At the r²SCAN+rVV10 level, a bilayer of HfGeTe<sub>4</sub> shows a normal stiffness of 40.7 GPa/nm, a shear stiffness of 24.7 GPa/nm and a gap between the layers' outermost nuclei of 0.647 Å.
At the r²SCAN+rVV10 level, bilayer MnGeTe3 shows a normal stiffness of 46.4 GPa/nm, a shear stiffness of 9.3 GPa/nm and a gap between the layers' outermost nuclei of 3.288 Å.